First-principles data

PBEsol gives Au2AgZn [P4/mmm] (remark: without LO-TO splitting) a maximum zone-center phonon frequency (no LO-TO splitting) of 177 1/cm.

r2SCAN gives SrRhPd2B [P4/mmm] a density of states at the Fermi level of 0.20 per eV per atom.

HSE06 gives Mg(VO)2(PO4)2 [No. 14] a calculated minimum direct band gap of 3.44 eV.

r2SCAN gives a-Al16.9Si14.5Y6Ti2.8O41.2N18.5 (remark: a learned potential made the glass) a formation energy per atom of -2.536 eV atom⁻¹.

r2SCAN predicts that the (101) surface of ZrAl3-type Pd3In [I4/mmm] (ending in half a plane of Pd over Pd, Pd and In) has an out-of-plane displacement of outer palladium atoms (positive away from the slab centre) of -0.26 angstrom.

TASK predicts that Ba3SiO5 [I4/mcm] has a calculated smallest direct gap of 5.105 eV.

HSE06 predicts that Ag5Se2Cl [No. 12] (+0.8% biaxial strain parallel to (001)) has a calculated band gap Eg of 1.64 eV.

r2SCAN predicts that Ca3Rh2Cu [P4/mmm] has a bulk modulus B of 61 GPa.

HSE06 gives HfTi2AlB [No. 123] a stiffness matrix element C33 of 354.8 GPa, a stiffness matrix element C44 of 87.26 GPa, a Poisson's ratio (Hill) of 0.186, a polycrystalline P-wave velocity of 6.766 km/s, a polycrystalline transverse sound velocity of 4.200 km/s and a θD from elastic constants of 542.3 K.

r2SCAN predicts that YAgIn [P63/mmc] has a 4d orbital population per Y atom (occupied states) of 2.0, a band center ε_4d − EF of occupied Y states of -2.12 eV, a 4d orbital population per Ag atom (occupied states) of 9.7, a band center ε_4d − EF of occupied Ag states of -5.17 eV, a 5s orbital population per In atom (occupied states) of 1.2 and a band center ε_5s − EF of occupied In states of -5.94 eV.

r2SCAN predicts that Zr3Sb5 [No. 118] has a density of states at the Fermi level of 0.39 per eV per atom.

r2SCAN gives Sr2Pt6BAs [I4mm] (remark: metallic, and in good metals electrons carry most of the heat) a bulk-to-shear modulus ratio of 2.73, a compressional wave velocity of 3.89 km/s, a shear-wave speed cs of 1.93 km/s, an average speed of sound of 2.17 km/s, a θ_Debye of 245 K and a minimum lattice thermal conductivity of 0.62 W/(m·K).

r2SCAN predicts that Aurivillius-phase strontium bismuth niobium oxide [No. 36] has a hole–LO-phonon Fröhlich coupling αh of 4.59 and a polaron binding energy for holes of 305 meV.

r2SCAN gives Sc4Hf3TiN8 [R-3m] a reflectance at a wavelength of 450 nm of 13 %, a reflectance at a wavelength of 550 nm of 46 %, a reflectance at a wavelength of 633 nm of 78 % and a reflectance at a wavelength of 650 nm of 80 %.

r2SCAN+D3(BJ) predicts that tantalum(IV) oxide (TaO2) [No. 164] has a heat of formation of -2.47 eV atom⁻¹.

PBEsol predicts that InGa4PBi4 [No. 160] has a D(E) averaged from about 0.2 eV below to about 0.2 eV above EF of 0.142 states/eV per atom.

r2SCAN+rVV10 shifted to the HSE06 gap predicts that C15H9ClO2 [No. 2] has a long-wavelength refractive index of 1.94, a high-frequency dielectric constant ε∞ of 3.77, a n at 589 nm of 2.08, a long-wavelength Δn of 0.776, a Δn at 589 nm of 1.025 and a direct absorption onset at α = 1 μm⁻¹ of 3.25 eV.

r2SCAN+rVV10 predicts that the 2D heterostructure PbBi2Te4/SnSe2 has a binding energy Eb of 13.36 meV/Å^2, an interface spacing of 3.492 angstrom and an interface dipole of -0.124 eV.

r2SCAN gives CuBSeS [No. 9] a mass per unit volume of 4.99 g/cm3, an energy above the lowest-energy combination of other phases of 35 meV/atom and a cohesive energy of 4.20 eV atom⁻¹.

r2SCAN+rVV10 predicts that C18H17BrO4 [P-1] has a me* of 3.80 m₀.

r2SCAN gives LaIrAuGa2 [No. 129] a principal component of the electric field gradient at the lanthanum site of 7.33 ×10²¹ V/m², an EFG asymmetry (La) of 0.00, a magnitude of CQ(La) of 36.5 MHz and a highest pure quadrupole resonance frequency of lanthanum of 7.82 MHz.

r2SCAN gives Ce2Zn17 [R-3m] an energy above the hull (EAH) of 0.0 meV/atom, a cohesive energy of 2.01 eV atom⁻¹ and a mass per unit volume of 7.61 g/cm3.

HSE06 with spin–orbit coupling predicts that holes in La2ScInO6 [P21/c] has a thermopower S with 1e+18 carriers/cm³ at room temperature of 521 μV/K, a thermopower S with 1e+19 carriers/cm³ at room temperature of 326 μV/K and a thermopower S with 1e+20 carriers/cm³ at room temperature of 156 μV/K.

r2SCAN gives InNb2S4 [Imm2] a principal component of the electric field gradient at the indium site of 2.63 ×10²¹ V/m², an EFG asymmetry (In) of 0.76, a magnitude of CQ(In) of 49.1 MHz, a highest pure quadrupole resonance frequency of indium of 7.78 MHz, a principal component of the electric field gradient at the niobium site of -4.24 ×10²¹ V/m² and an EFG asymmetry (Nb) of 0.01.

r2SCAN predicts that TiNbGe2As2 [No. 99] has a reflectance at a wavelength of 450 nm of 53 %, a reflectance at a wavelength of 550 nm of 49 %, a reflectance at a wavelength of 633 nm of 49 % and a reflectance at a wavelength of 650 nm of 49 %.

HSE06 gives CaMn2As2 [No. 139] a calculated band gap Eg of 0.71 eV.

HSE06 predicts that MgPb2ZnTe4 [No. 160] has a calculated smallest direct gap of 1.591 eV and a hole conductivity effective mass (directional harmonic mean) of 0.576 m₀.

HSE06 gives ordered ZnS0.25Se0.75 [No. 47] a heat of formation of -0.56 eV atom⁻¹.

r2SCAN with HSE06 band edges gives a substitutional Mg impurity at the Ga site (Mg_{Ga}) in ordered Sc0.25Ga0.75N [No. 8] (position 2a, x/a = 0.24, y/b = 0, z/c = 0.9) a number of unpaired electrons in the +2 charge state of 1, a number of unpaired electrons in the +1 charge state of 0.00, a number of unpaired electrons in the 0 charge state of 1 and a number of unpaired electrons in the -1 charge state of 0.00.

r2SCAN+rVV10 shifted to the HSE06 gap predicts that CsRbSnSe3 [No. 12] has a long-wavelength refractive index of 2.11, a high-frequency dielectric constant ε∞ of 4.44, a n at 589 nm of 2.24, a long-wavelength Δn of 0.108, a Δn at 589 nm of 0.109 and a direct absorption onset at α = 1 μm⁻¹ of 2.75 eV.

r2SCAN with spin–orbit coupling gives holes in Cu2Al2Te3Se [C2] a thermopower S with 1e+18 carriers/cm³ at room temperature of 432 μV/K, a thermopower S with 1e+19 carriers/cm³ at room temperature of 248 μV/K, a thermopower S with 1e+20 carriers/cm³ at room temperature of 120 μV/K and a thermopower S with 1e+21 carriers/cm³ at room temperature of 49 μV/K.

PBEsol gives RbMgH2F [No. 123] a total (electronic + ionic) dielectric constant of 8.4.